Calculated properties

With r2SCAN, we obtain for Ge1 La2 Zn7 in P-4m2 a states at the Fermi level of 0.41 per eV per atom.
Calculations on Mo1 Si2 Ta2 in P4/mbm with r2SCAN yield a states at the Fermi level of 0.51 per eV per atom.
With r2SCAN, we obtain for Ag1 In1 Y2 in P4/mmm a states at the Fermi level of 0.63 per eV per atom.
With r2SCAN, we obtain for Ca3 In3 Mg2 in Immm a states at the Fermi level of 0.35 per eV per atom.
With r2SCAN, we obtain for Ca3Au4Zn4 in Immm a states at the Fermi level of 0.41 per eV per atom.
With r2SCAN, we obtain for Fe2 Ir6 Ru1 in P-1 a states at the Fermi level of 0.96 per eV per atom.
With r2SCAN, we obtain for Al4 Ge1 La2 Pd3 in P-4m2 a states at the Fermi level of 0.59 per eV per atom.
Calculations on Ag5 Bi1 Mg6 in Immm with r2SCAN yield a states at the Fermi level of 0.28 per eV per atom.
Calculations on Ca2AgAu3 in Cm with r2SCAN yield a states at the Fermi level of 0.30 per eV per atom.
Calculations on Hf1 N1 Zr2 in Immm with r2SCAN yield a states at the Fermi level of 0.45 per eV per atom.
With r2SCAN, we obtain for Cu3 Sc1 Y2 in P4/mmm a states at the Fermi level of 0.57 per eV per atom.
Calculations on As1 Mn1 V1 in Pnma with r2SCAN yield a states at the Fermi level of 0.34 per eV per atom.
Calculations on Ru2 Ta1 Zn1 in Fm-3m with r2SCAN yield a states at the Fermi level of 0.83 per eV per atom.
With r2SCAN, we obtain for Ca4 Ga2 Sr1 in P21/m a states at the Fermi level of 0.48 per eV per atom.
With r2SCAN, we obtain for C1 Sn2 Ti6 in P-3m1 a states at the Fermi level of 0.57 per eV per atom.
Calculations on Al5 Co2 Zr1 in I4/mmm with r2SCAN yield a states at the Fermi level of 0.40 per eV per atom.
Calculations on Cu2 Mn1 Pt5 in I4/mmm with r2SCAN yield a states at the Fermi level of 0.59 per eV per atom.
Calculations on Al3 Ca2 Ru1 in R-3m with r2SCAN yield a states at the Fermi level of 0.62 per eV per atom.
With r2SCAN+rVV10, we obtain for As1 Te1 Y2 in P63/mmc a states at the Fermi level of 0.44 per eV per atom.
With r2SCAN, we obtain for Hf1 Pd1 Zn1 in P-62m a states at the Fermi level of 0.54 per eV per atom.
Calculations on CaAu3In2 in P6/mmm with r2SCAN yield a states at the Fermi level of 0.33 per eV per atom.
Calculations on Ag1 Al1 La2 in Pmm2 with r2SCAN yield a states at the Fermi level of 0.80 per eV per atom.
Calculations on C3 U2 W2 in C2/m with r2SCAN yield a states at the Fermi level of 0.86 per eV per atom.
With r2SCAN, we obtain for B1 Co1 V1 in Pmma a states at the Fermi level of 0.41 per eV per atom.
Calculations on Cu10 Sc1 Zr1 in Pmmm with r2SCAN yield a states at the Fermi level of 0.73 per eV per atom.
With r2SCAN, we obtain for Au1 Ca1 Pd2 in P4/mmm a states at the Fermi level of 0.29 per eV per atom.
With r2SCAN, we obtain for Ge3 Sc1 in Cmcm a states at the Fermi level of 0.31 per eV per atom.
With r2SCAN, we obtain for B2 TaW a states at the Fermi level of 0.78 per eV per atom.
Calculations on Ta3VMo8 in Immm with r2SCAN yield a states at the Fermi level of 0.42 per eV per atom.
Calculations on Ca2 Ga3 Pt4 Y1 in P-4m2 with r2SCAN yield a states at the Fermi level of 0.47 per eV per atom.